SrAgAl (space group Ima2) was studied in DFT-r2SCAN, where its heat of formation equals -0.27 eV atom⁻¹.

Within HSE06 with spin–orbit coupling, mobile electrons in hexagonal Ba(BF4)(PF6) (space group P-62m) is found to have a peak τ-scaled power factor σS²/τ at 300 K of 3.2 ×10¹⁰ W/(m K² s), a peak τ-scaled power factor σS²/τ at 600 K of 9.1 ×10¹⁰ W/(m K² s) and a peak τ-scaled power factor σS²/τ at 900 K of 15 ×10¹⁰ W/(m K² s).

orthorhombic Sn3Si6C (space group Imm2) (biaxial ε∥ = +1%, (001) plane) was studied in DFT-r2SCAN, where its calculated VBM–CBM gap equals 0.00 eV.

hexagonal Tb5NiPb3 (space group P6_3/mcm) was studied in DFT-r2SCAN, where its compression modulus equals 63 GPa.